Calculated properties

DFT (r2SCAN) predicts that Ni6Ge2P (P-62m, #189) has a mean atomic volume of 11 Å³/atom. DFT-PBEsol gives Ba2Zn4AlGaPb2 (Amm2, #38) (remark: without LO-TO splitting) an ω_max(Γ) of 245 cm⁻¹. the study of a defect (r²SCAN, against HSE06's band edges) gives a Li_i center in InAlP2 (P-4m2, #115) a defect formation energy at mid-gap under the most favorable growth conditions of 0.44 eV and a midgap interstitial formation energy E_form relative to the elemental phase of -0.54 eV. DFT (r2SCAN) gives CaCu2GaSi (I4mm) (on the lattice of CaRh2GaSi) an average nearest-neighbor distance ⟨dNN⟩ of 2.557 Å and a ⟨dNN⟩ (Cu site, 4-fold coordination) of 2.428 Å. DFT (r2SCAN) gives Ge2PoO6 (P-31m) an energy above the ground-state hull of 0.0 meV/atom, an E_coh per atom of 4.58 eV/atom, a volumetric mass density of 7.34 g/cm^3 and a spin-orbit-corrected formation energy per atom of -1.500 eV/atom. r²SCAN+U gives MnSi2O5 (C2/c, #15) a mean atomic volume of 10 Å³/atom. r²SCAN+rVV10 predicts that a film of Sn (100) on CaSnO3 (001) has an interface distance d_int of 2.00 Å. DFT (r2SCAN) gives IrPt6Zn (C2/m, #12) a shear modulus of 79.5 GPa, an E of 217 GPa, a Poisson's ratio ν of 0.36, a volumetric mass density of 19.8 g/cm^3, a bulk modulus −V(∂P/∂V) of 261 GPa and an A^U of 0.30. DFT (r2SCAN) predicts that Eu4Ge3Si (Pmm2, #25) has a 5d orbital population per Eu atom (occupied states) of 1.6, a normalized first moment of the occupied Eu 5d projected density of states about EF of -2.39 eV, a 4f orbital population per Eu atom (occupied states) of 6.8, a normalized first moment of the occupied Eu 4f projected density of states about EF of -0.33 eV, a 4s orbital population per Ge atom (occupied states) of 1.3 and a normalized first moment of the occupied Ge 4s projected density of states about EF of -8.36 eV. DFT-PBEsol gives a neutral V_Ga center in GaAl5As2Sb4 (P3m1, #156) (cell size N_atoms = 48) (remark: doubtful) a total magnetic moment per cell of 0.280 μB and a maximum site-projected spin moment of 0.034 μB. DFT (r2SCAN) predicts that RhPt (R-3m) has a Rh 4d contribution to N(EF) in states per eV per Rh atom of 1.77 and a Pt 5d contribution to N(EF) in states per eV per Pt atom of 1.26. DFT-PBEsol predicts that MgNb2Si2 (P4/mbm, #127) (in the MgMo2Si2 lattice) has a phonon-induced electrical resistivity parallel to the basal plane at 300 K of 47.59 uOhm cm, a ρph(300 K) along c of 15.14 uOhm cm, an electron-phonon coupling strength λ of 0.456 and an electron MFP at 300 K of 5.488 nm. r²SCAN + SOC predicts that valence-band holes in Bi2TeSe2 (R3m, #160) (remark: The undoped crystal's own electrons and holes change the coefficient by 10 μV/K or more up to 10¹⁸ per cm³ at 300 K, up to 10¹⁹ at 600 K and up to 10²⁰ at 900 K, and the second set's often at heavier doping and lower temperature too. Those values, of which some even have their sign reversed, hang on the gap, and on giving electrons and holes the same relaxation time. r2SCAN usually makes a gap too narrow. HSE06 gives these bands a gap of 0.05 eV) has a S at carrier concentration 1e+20 cm⁻³ and T = 900 K of 219 μV/K and a S at carrier concentration 1e+21 cm⁻³ and T = 900 K of 135 μV/K. SCAN+rVV10 predicts that Cd substituting for Nb in β-Nb2C (P-31m) (1 in 18) (remark: doubtful: it includes the strain energy of another functional's geometry) has a ΔE_sub of 3.5 eV. DFT (r2SCAN) gives EuAu5Ga (I-4m2, #119) a first-neighbor distance r(Au–Ga) of 2.65 Å, a closest Au–Au contact distance of 2.80 Å and a first-neighbor distance r(Eu–Au) of 3.10 Å. r²SCAN + SOC gives SrCd(OH)2Cl2 (P3m1) a hole-band spin splitting of 0.00 meV, an α (VB spin splitting) of 0.06 eV Å and a spin splitting ΔCB of 0.00 meV. DFT (r2SCAN) predicts that silver hexafluorotantalate (P42/mcm, #132) (remark: has imaginary modes; without LO-TO splitting) has an ω_max(Γ) of 692 cm⁻¹. MEAM (force field) gives L12 PtNi3 (Pm-3m) (-1% biaxial strain in the (110) plane) a mean atomic volume of 12 Å³/atom. hybrid DFT (HSE06) gives Na3CaCe2S6 (C2/m) a calculated energy gap of 0.3 eV. MACE-MPA-0 (machine-learned potential) gives rock-salt cerium(III) nitride (under biaxial strain of +0.5% in the (111) plane) a strain energy per atom of 0.681 meV/atom and a ⟨σ∥⟩ (tension positive) of 1.357 GPa. r²SCAN+rVV10 gives K2GeP2 (Ibam, #72) an average surface energy of the equilibrium crystal shape of 0.39 J/m2, a largest {hkl} Wulff area fraction of 27 %, a flatness of the equilibrium crystal shape of 1.16, a particle elongation (Gibbs–Wulff construction) of 1.47, a sphericity (Wulff construction) of 0.91 and a 5 nm particle formation energy of -0.402 eV/atom. DFT-PBEsol predicts that Mg3Co4Si4 (I-43m, #217) has a mean atomic volume of 15 Å³/atom. DFT (r2SCAN) predicts that Hf2Mn3Ni (02-21) (R-3m, #166) has a specific surface energy of 2.1 J/m2. r²SCAN+rVV10 with HSE06 band edges predicts that the R3m BaTiO3 (11-20)/Pm-3m BaSnO3 (110) interface, lattice match 4 has a valence band offset Ev(film) − Ev(substrate) of 0.451 eV and a conduction band offset Ec(film) − Ec(substrate) of 1.53 eV. DFT (r2SCAN) predicts that MnSnSb (Fmmm, #69) has a magnetic moment per atom of 0.0 μB/atom. r²SCAN+U predicts that Mn2IrO6 (Pbcn) has a magnetic moment per atom of 0.6 μB/atom. DFT (r2SCAN) predicts that SrAuZn11 (C2/m, #12) has a spectral width of the indefinite-permittivity range of 0.00 eV and an avg. Im ε_inter for λ from 800 to 2500 nm of 55. DFT (LDA) predicts that a neutral Zn_i center in CdZn7S6Te2 (P3m1, #156) (48-atom host supercell, chemical potentials taken from the elemental phases) (remark: doubtful: it includes the strain energy of another functional's geometry) has an E_f of 1.9 eV. hybrid DFT (HSE06) gives CuScGeSe3 (Cmcm) a calculated energy gap of 0.6 eV. DFT (r2SCAN) predicts that LaYGaSn (Amm2, #38) has a plasma frequency of 2.25 eV, an RMS Fermi velocity of 3.69 ×10⁵ m/s, an interconnect figure of merit ρλ of 38.2 ×10⁻¹⁶ Ω m², an ωp,min of 0.91 eV, an ωp,max of 3.58 eV and a ρλ along the most favorable axis of 15.6 ×10⁻¹⁶ Ω m². r²SCAN + SOC gives electrons as charge carriers in K2NiF4-type dipotassium tetrafluorozincate a maximum PF/τ at 300 K of 3.0 ×10¹⁰ W/(m K² s), a maximum PF/τ at 600 K of 8.5 ×10¹⁰ W/(m K² s) and a maximum PF/τ at 900 K of 15 ×10¹⁰ W/(m K² s). r²SCAN+rVV10 predicts that amorphous Sb39Ge8Te53 (remark: a learned potential made the glass) has a specific mass of 5.83 g/cm^3.